First-principles data

DFT-r2SCAN predicts that Pd5TlAs (space group No. 123) has a volume of the unit cell (7 atoms) of 115.6 Å³ and a volume per atom of 16.51 Å³.
DFT-r2SCAN gives RbScSe2 (space group P-3m1) a unit cell volume (Z = 1) of 111.6 Å³.
DFT-r2SCAN predicts that InGa3Al4As8 (space group No. 160) has a conventional cell volume (hexagonal axes) of 1128 Å³ and a number of formula units Z of 3.
DFT-PBEsol predicts that La5Bi4Se (space group No. 71) has a volume of the conventional unit cell of 673.6 Å³ and a number of atoms in the cell of 20.
SevenNet-0 (machine-learned potential) gives Mn2Fe2Ni (space group I4mm) a conventional cell volume (Z = 2) of 109.3 Å³.
DFT-PBE predicts that GeCSe4 (space group No. 9) has a unit cell volume (24 atoms) of 655.2 Å³.
DFT-r2SCAN gives VWPt6 (space group No. 187) a unit-cell volume of 119.8 Å³ and a number of atoms in the cell of 8.
DFT-r2SCAN predicts that antifluorite Mg2C has a volume of the conventional unit cell (Z = 4) of 159.4 Å³ and a volume per atom of 13.28 Å³.
DFT-PBEsol gives Sr2HfTiO6 (space group Pmm2) (remark: doubtful) a cell volume V of 130.4 Å³ and a number of formula units Z of 1.
DFT-r2SCAN gives In2Ta2O5 (space group Immm) a unit cell volume of 326.0 Å³ and a number of formula units Z of 2.
DFT (LDA) gives double perovskite Sr2AlTaO6 (space group No. 225) a unit-cell volume (Z = 4) of 455.1 Å³ and a volume per atom of 11.38 Å³.
DFT-r2SCAN predicts that Pd16S7 (space group No. 217) has a cell volume of 725.9 Å³ and a number of formula units Z of 2.
DFT-PBEsol predicts that ZnCd2Se3 (space group No. 24) has a cell volume of 556.5 Å³, a number of formula units Z of 4 and a volume per atom of 23.19 Å³.
SevenNet-0+D3(BJ) (machine-learned potential) gives SiO2 (space group No. 87) a unit cell volume of 228.2 Å³ and a number of formula units Z of 8.
DFT-PBEsol predicts that wurtzite CuCl has a unit cell volume of 73.92 Å³ and a number of atoms in the cell of 4.
DFT-HSE06 gives Cs2PtAs2 (space group No. 63) a volume of the unit cell of 698.0 Å³, a number of formula units Z of 4 and a volume per atom of 34.90 Å³.
r²SCAN+U predicts that CaFeV(P2O7)2 (space group No. 1) has a volume of the conventional unit cell of 273.0 Å³ and a number of atoms in the cell of 21.
DFT-PBE gives Sr3CrN3 (space group No. 176) a unit cell volume (Z = 2) of 277.8 Å³ and a volume per atom of 19.84 Å³.
DFT-HSE06 predicts that CsNd2CuSe4 (space group No. 10) has a cell volume (16 atoms) of 477.1 Å³ and a volume per atom of 29.82 Å³.
DFT-PBEsol predicts that Pd2Co2Ni2SiGe2 (space group No. 6) has a unit cell volume (9 atoms) of 111.7 Å³.
DFT-r2SCAN gives Be2SnGeP4 (space group No. 82) a unit-cell volume of 298.9 Å³ and a number of atoms in the cell of 16.
DFT-r2SCAN predicts that YPd2GeSi (space group No. 107) has a conventional cell volume of 175.4 Å³, a number of formula units Z of 2 and a volume per atom of 17.54 Å³.
DFT-r2SCAN gives CaAu3Sb (space group No. 14) a unit cell volume of 440.2 Å³ and a number of atoms in the cell of 20.
PBE+D3(BJ) predicts that 2H-TaS2 has a unit cell volume of 113.5 Å³ and a number of formula units Z of 2.